Simulation summary

Calculations on the monoclinic PbGeTe₂(110) surface [Pm, No. 6] with r2SCAN+rVV10 yield a specific surface energy of 0.29 J/m^2. With DFT-r2SCAN, we obtain for the (310) surface of Fe8Al [I4/mmm] a specific surface energy of 2.38 J/m^2. With DFT-r2SCAN, we obtain for the orthorhombic Ni₉Ge(151) surface [Cmmm, No. 65] a specific surface energy of 1.92 J/m^2. Calculations on the (101) surface of SrRhPt [Imma] (ending in half a plane of Rh over Sr) with DFT-r2SCAN yield a specific surface energy of 1.27 J/m^2. Calculations on the (010) surface of K2PbSSe [P21/m] (6.5 Å film) with optB88-vdW (remark: doubtful: it includes the strain energy of another functional's geometry) yield a specific surface energy of 0.38 J/m^2. Calculations on the tetragonal AgAl₅Se₈(001) surface [P4̄2m, No. 111] with DFT-r2SCAN (remark: may be polar) yield a specific surface energy of 0.47 J/m^2. With r2SCAN+rVV10, we obtain for the orthorhombic Sm₂Cd₃Sn₃(112) surface [Pmmm, No. 47] a specific surface energy of 0.94 J/m^2. Calculations on the (101) surface of RhCo [I41/amd] (13.0 Å film) with DFT-HSE06 (remark: doubtful: it includes the strain energy of another functional's geometry) yield a specific surface energy of 1.89 J/m^2. Calculations on the (-111) surface of Ti4SnO10 [P-1] with DFT-r2SCAN yield a specific surface energy of 0.72 J/m^2. With DFT-r2SCAN, we obtain for the B2 ScRu(110) surface [Pm3̄m, No. 221] (outermost layer ScRu, subsurface ScRu) a specific surface energy of 2.04 J/m^2. Calculations on the monoclinic Sc₃ReO(100) surface [C2/m, No. 12] with DFT-r2SCAN yield a specific surface energy of 1.39 J/m^2. With DFT-r2SCAN, we obtain for the monoclinic Ba₁₅AgW₇ReO₄₀(100) surface [Cm, No. 8] a specific surface energy of 0.58 J/m^2. With DFT-r2SCAN, we obtain for the (100) surface of Ni4GeB [Pnma] (no spin) a specific surface energy of 2.01 J/m^2. With r2SCAN+D4, we obtain for the (201) surface of Bi2SeS2 [P21/m] (remark: perhaps lowered by a distortion) a specific surface energy of 0.27 J/m^2. Calculations on the monoclinic K₄MgS₃(001) surface [C2/m, No. 12] with DFT-r2SCAN yield a specific surface energy of 0.25 J/m^2. Calculations on the 4H hexagonal perovskite barium rhodate(202̄1) surface with DFT-r2SCAN yield a specific surface energy of 1.03 J/m^2. Calculations on the hexagonal ReRu₃(101̄0) surface [P6₃/mmc, No. 194] with DFT-r2SCAN yield a specific surface energy of 3.03 J/m^2. With DFT-r2SCAN, we obtain for the (112) surface of TiNbRh2 [I4/mmm] a specific surface energy of 1.95 J/m^2. Calculations on the NaCl-type indium(II) selenide(111) surface (outermost layer a half layer of In, subsurface Se) with DFT-r2SCAN yield a specific surface energy of 0.11 J/m^2. Calculations on the tetragonal YNiP₂(103) surface [I4̄m2, No. 119] (NM calculation) with DFT-r2SCAN yield a specific surface energy of 1.28 J/m^2. With DFT-r2SCAN, we obtain for the monoclinic La₂GaGe₂(201̄) surface [C2/m, No. 12] a specific surface energy of 0.75 J/m^2. With DFT-r2SCAN, we obtain for the (221) surface of GdNi4Al [Cmmm] a specific surface energy of 1.96 J/m^2. Calculations on the (210) surface of Mg3ZnTe4 [Pmn21] with r2SCAN+rVV10 yield a specific surface energy of 0.41 J/m^2. With DFT-r2SCAN, we obtain for the hexagonal Ru₂B₃(202̄1) surface [P6₃/mmc, No. 194] a specific surface energy of 2.82 J/m^2.